Computed values

[r²SCAN] ZrAg2Tl2S4 in C2/m: conduction-band effective mass = 0.74 mₑ
[PET-OMAD-S (machine-learned potential)] RuY in P63/mmc: G_Hill = 44.77 GPa, aggregate Young's modulus Y (VRH) = 118.3 GPa, E − E(CsCl-type) = 50.33 meV/atom, Hill-averaged Poisson ratio = 0.321, polycrystalline longitudinal sound velocity = 4.888 km/s, polycrystalline transverse sound velocity = 2.508 km/s
[r2SCAN+rVV10] C14H20FNOS in P21: B0 = 11 GPa
[r²SCAN] NbNaCs2Se4 in I-42m: lowest Γ-point phonon frequency excluding acoustic modes (imaginary reported as negative) = 32.15 cm-1, average high-frequency dielectric constant = 4.088, static refractive index n(0) averaged over directions = 2.022, birefringence n∥ − n⊥ relative to the optic axis = -0.012